{"formula": "Ac1 Cs1 O2", "sg": "P6_3/mmc", "xc": "r²SCAN", "field gradient Vzz (O) [×10²¹ V/m²]": 0.96, "field gradient's asymmetry (O)": 0.00, "quadrupole coupling size (O) [MHz]": 0.592, "highest NQR line (O) [MHz]": 0.178}
{"formula": "FeRuPt6", "sg": "C2/m", "xc": "r²SCAN", "states at the Fermi level [per eV per atom]": 0.81}
{"formula": "Au1 Sn1", "sg": "Pnma", "xc": "r²SCAN", "rms displacement along one axis at 298 K (Au) [Å]": 0.120, "rms displacement along one axis at 298 K (Sn) [Å]": 0.122}
{"formula": "Ag1 As1 F6 Rb2", "sg": "Fm-3m", "xc": "r²SCAN", "density [g/cm³]": 4.473, "mean distance to the nearest neighbour [Å]": 2.297, "lattice constant a [Å]": 8.856, "mean distance from the As site to its 6 nearest neighbours [Å]": 2.045}
{"formula": "Np2 Rb3 S6 Zr1", "sg": "C2/m", "xc": "r²SCAN+rVV10", "sizes of spin moments (with spin-orbit coupling, Np) [μB]": 3.51, "sizes of spin moments (with spin-orbit coupling, Zr) [μB]": 0.36}
{"formula": "Yb3Si5/AlGaAs2(001) Schottky contact", "xc": "r²SCAN with HSE06 band edges", "remark": "this method failed a lab check: a barrier's change between two contacts on one III–V crystal; this method failed a lab check: a barrier's change between two nitrides or other such compounds on Si or Ge", "electron barrier [eV]": 0.316, "hole barrier [eV]": 1.42}
{"formula": "ZnInGaO4", "sg": "R3m", "case": "Bi on Ga's site", "xc": "HSE", "remark": "further charges may be stable", "emission width at 300 K (electron capture at charge +1) [eV]": 0.60}
{"formula": "Cr1 Ga1 Mn4", "sg": "C2/m", "xc": "r²SCAN", "states at the Fermi level per eV per atom of its element (Cr 3d)": 0.69, "states at the Fermi level per eV per atom of its element (Mn 3d)": 0.36, "states at the Fermi level per eV per atom of its element (Ga 4s)": 0.048, "states at the Fermi level per eV per atom of its element (Ga 4p)": 0.19}
{"formula": "C1 In1 Nb3", "sg": "Cmcm", "xc": "r²SCAN", "resistivity times mean free path along worst axis [×10⁻¹⁶ Ω m²]": 27.1}
{"formula": "Cs1 Cu1 Se3 U1", "sg": "Cmcm", "xc": "r²SCAN+rVV10", "other spins edge below the valence band top [eV]": 0.57, "other spins edge above the conduction band bottom [eV]": 0.98}
{"formula": "Cd1 In1 La1 Sr1", "sg": "F-43m", "xc": "GGA-PBEsol", "bulk modulus [GPa]": 42}
{"formula": "Al7 La4 Ni1 Pd6 Pt2", "sg": "Amm2", "case": "pair in the middle configuration", "xc": "TM", "density of states within about 0.4 eV of the Fermi level [states/eV per atom]": 0.726}
{"formula": "Hg2 I1 Na1 O2", "sg": "P6_222", "case": "at a temperature of 300 K", "xc": "r²SCAN", "median speed (heat carriers along the best direction) [km/s]": 1.2, "median lifetime (heat carriers along the best direction) [ps]": 9.6}
{"formula": "Cu1 Mn2 Sn2", "sg": "Pmma", "xc": "r²SCAN", "formation energy [eV/atom]": 0.0}
{"formula": "Si0.65625Ge0.21875Sn0.125/Ge on Si0.5Ge0.5(110)", "xc": "HSE06+SOC", "electron barrier from the first layer into the second [eV]": 0.294, "hole barrier from the first layer into the second [eV]": -0.369, "computed first layer's gap [eV]": 0.623, "computed second layer's gap [eV]": 0.548}
{"formula": "TaBO4", "sg": "I41/amd", "case": "temperature: 300", "xc": "Boltzmann equation in r²SCAN", "mean lattice thermal conductivity at 300 K by the Boltzmann equation in r2SCAN [W/(m K)]": 46.14, "lattice thermal conductivity in its worst direction at 300 K by the Boltzmann equation in r2SCAN [W/(m K)]": 43.16, "ratio of the best direction's lattice thermal conductivity to the worst's at 300 K by the Boltzmann equation in r2SCAN": 1.21, "mean width of the phonons, as a share of their frequency, at 300 K by the Boltzmann equation in r2SCAN [%]": 0.65, "share of the lattice thermal conductivity that is tunnelling between modes at 300 K by the Boltzmann equation in r2SCAN [%]": 0.99}
{"formula": "Hf1 Nb1 O6 W1", "sg": "P1", "xc": "GGA-PBEsol", "formation energy [eV/atom]": -2.2}
{"formula": "Ca1 O12 Pd2 Sr7", "sg": "R32", "xc": "r²SCAN", "bulk over shear modulus": 1.79, "longitudinal sound speed [km/s]": 5.84, "transverse sound speed [km/s]": 3.30, "mean sound speed [km/s]": 3.67, "Debye temperature [K]": 449, "minimum lattice thermal conductivity [W/(m K)]": 1.2}
{"formula": "F6 In1 K1 Rb2", "sg": "Fm-3m", "xc": "r²SCAN shifted to the HSE06 gap", "onset of direct absorption at 10 per μm [eV]": 8.48, "direct absorption at 589 nm [per μm]": 0.00, "efficiency of an ideal solar cell 0.5 μm thick by direct absorption [%]": 0.0}
{"formula": "Mn5 Mo1 Nb4", "sg": "P4/mmm", "xc": "r²SCAN", "mean Bader basin volume (Nb) [Å³]": 14.8, "mean Bader basin volume (Mo) [Å³]": 16.6, "mean Bader basin volume (Mn) [Å³]": 13.9}
{"formula": "Ba1 In1 Rh1", "sg": "Pnma", "xc": "r²SCAN", "electrons per atom (filled shells, In 5p)": 2.1, "band centre from the Fermi level (filled shells, In 5p) [eV]": -2.39}
{"formula": "Pt3Sn(111)/single-layer WSSe (S side down)", "xc": "r²SCAN+rVV10", "unrelaxed work of separation [J/m²]": 0.805, "spacing [Å]": 2.65, "work function of the contact [eV]": 5.23, "change of vacuum level on adding the sheet [eV]": -1.05}
{"formula": "Sn1 Te6 Ti1", "sg": "C2/m", "xc": "r²SCAN+rVV10", "energy above hull [meV/atom]": 9, "cohesive energy [eV/atom]": 3.30, "density [g/cm³]": 6.22, "formation energy with spin-orbit coupling [eV/atom]": -0.369}
{"formula": "Be1 Hg1 Mg2 Te6 Zn2", "sg": "C2", "case": "+4.5% shear deformation between [100] and [010]", "xc": "HSE", "computed smallest direct gap [eV]": 1.947}
{"formula": "Al2 Au1 Nb1", "sg": "P4/mmm", "case": "+2% (100) biaxial strain", "xc": "r²SCAN", "remark": "without LO-TO splitting", "highest zone-center phonon frequency [cm-1]": 326}
{"formula": "Au3 Cr1 Pd12", "sg": "P4/mmm", "xc": "r²SCAN", "states at the Fermi level per eV per atom of its element (Cr 3d)": 1.72, "states at the Fermi level per eV per atom of its element (Pd 4d)": 1.43, "states at the Fermi level per eV per atom of its element (Au 5d)": 0.27}
{"formula": "Bi4 Li1 Pt3 Sr2", "sg": "P-4m2", "xc": "HSE", "volume [Å³/atom]": 26}
{"formula": "Cl8 H2 I1 Rb1", "sg": "P-1", "xc": "r²SCAN+rVV10", "nearest neighbours (H–Cl) [Å]": 1.30, "nearest neighbours (I–Cl) [Å]": 2.49, "nearest neighbours (Rb–Cl) [Å]": 3.23}
{"formula": "Bi1 Na1 O6 Sn2", "sg": "R3", "xc": "MGGAC", "hole mass (harmonic mean over directions) [m_e]": 1.726}
{"formula": "YAg5", "sg": "F-43m", "xc": "HSE", "lowest optical phonon at the zone centre (negative if imaginary) [cm⁻¹]": 41.45}
{"formula": "La4Sb2PN2", "sg": "C2/m", "xc": "r²SCAN+rVV10", "resistivity times mean free path along worst axis [×10⁻¹⁶ Ω m²]": 176}
{"formula": "FePt(001) (P4/mmm) on top of ZnGa2Se4(100) (I-4)", "xc": "r²SCAN+rVV10 with HSE06 band edges", "remark": "this method failed a lab check: a barrier's change between two metals on one substrate", "electron barrier [eV]": 1.52, "hole barrier [eV]": 0.91}